- Ca4In2N in I41/amd: HSE06 + SOC relaxation-time-normalized electrical conductivity of the undoped crystal at 300 K 160 ×10¹⁸ per Ω m s, relaxation-time-normalized electrical conductivity of the undoped crystal at 600 K 160 ×10¹⁸ per Ω m s, relaxation-time-normalized electrical conductivity of the undoped crystal at 900 K 150 ×10¹⁸ per Ω m s
- Ti2VIr2CoAl2 in I-4: PET-OMat-S (machine-learned potential) K0 178 GPa
- Tm2(C2O4)3·6H2O in P-1: HSE06 (remark: 4f levels left out) calculated minimum vertical gap between the valence and conduction bands 5.28 eV
- TaIrCo4 intermetallic in F-43m: PBEsol average volume per atom 11.9 Å3/atom
- Fe2Rh6B (iron rhodium boride) in Fm-3m: r²SCAN Fe-site Vzz 0.00 ×10²¹ V/m², Rh-site Vzz -1.79 ×10²¹ V/m², quadrupole asymmetry parameter for rhodium 0.00, B-site Vzz 0.00 ×10²¹ V/m²
- half-Heusler NiZnSb: r²SCAN pressure coefficient of the highest-frequency mode 4.2 cm-1/GPa, −d ln ω_max/d ln V 2.21, minimum mode Grüneisen parameter for frequencies at or above 50 cm-1 2.21, bulk modulus B 111 GPa
- AgPtNiZn intermetallic in I-4m2: LDA (VWN) calculated band gap 0.00 eV
- ScSn2 intermetallic in Cmmm: r²SCAN N_3d(EF) of Sc in states/(eV·Sc atom) 0.54, N_5s(EF) of Sn in states/(eV·Sn atom) 0.036, N_5p(EF) of Sn in states/(eV·Sn atom) 0.25
- La3Rh9GeB2 in P-3m1: r²SCAN unscreened free-carrier plasma energy ħω_p 3.08 eV, minimum unscreened ħω_p over polarizations 2.86 eV, energy of the lowest plasmon mode 12.55 eV, percentage of solar radiation absorbed by an opaque slab 47 %, visible light transmission (VLT) through a 10 nm film 20 %, width of the hyperbolic region 0.00 eV
- Ba5Bi2OTe in P4/mmm, hole carriers: HSE06 + SOC Seebeck coefficient at 900 K and a carrier concentration of 1e+18 cm⁻³ 136 uV/K, Seebeck coefficient at 900 K and a carrier concentration of 1e+19 cm⁻³ 240 uV/K, Seebeck coefficient at 900 K and a carrier concentration of 1e+20 cm⁻³ 96 uV/K
- AgInTeS in Cc, Te on S's site, in the growth that favours it most: r2SCAN+rVV10 with HSE06 band edges defect formation energy with EF halfway between the VBM and CBM 0.00 eV
- palladium diphosphide in Pa-3: r2SCAN + SOC valence-band spin splitting 0.00 meV, k-linear spin-splitting coefficient of the valence band 0.00 eV Å, conduction band spin-splitting energy 0.00 meV, conduction band spin splitting parameter αc 0.00 eV Å
- TiNb2RuN4 (titanium niobium ruthenium nitride) in P-3m1: r2SCAN+SOC D(E) averaged from about 0.2 eV below to about 0.2 eV above EF 0.636 states/eV per atom
- Ir2FeGa intermetallic in I4/mmm: r²SCAN per-atom electron population of the occupied Ir(5d) states 8.1, occupied Ir 5d band center relative to the Fermi level -3.68 eV, per-atom electron population of the occupied Fe(3d) states 6.4, occupied Fe 3d band center relative to the Fermi level -4.43 eV, per-atom electron population of the occupied Ga(4s) states 1.2, occupied Ga 4s band center relative to the Fermi level -8.58 eV
- SnSiC in P-3m1, -3% strain applied along the [1-100] axis: SOGGA D(E) averaged from about 0.2 eV below to about 0.2 eV above EF 0.148 states/eV per atom, E_strain 8.454 meV atom⁻¹, uniaxial stress σ (positive in tension) -5.260 GPa
- Pb2IrO3 (lead iridium oxide) in Immm: HSEsol calculated band gap 0.00 eV